Calculated properties

The 99Ru Mössbauer spectrum of ScRuAl4 (Pmma) was studied in DFT-r2SCAN, where its Ru Mössbauer isomer shift with respect to ruthenium metal equals -0.16 mm/s, its Ru Mössbauer quadrupole coupling constant e²qQ equals -0.17 mm/s, its zz component of the Ru electric-field-gradient tensor in its principal axis system equals -2.18 ×10²¹ V/m² and its η of the EFG at Ru equals 0.63.
The 99Ru Mössbauer spectrum of Y2RuGaC (P4/mmm) was studied in DFT-r2SCAN, where its Ru Mössbauer isomer shift with respect to ruthenium metal equals -0.12 mm/s, its Ru Mössbauer quadrupole coupling constant e²qQ equals -1.82 mm/s, its zz component of the Ru electric-field-gradient tensor in its principal axis system equals -23.5 ×10²¹ V/m² and its η of the EFG at Ru equals 0.00.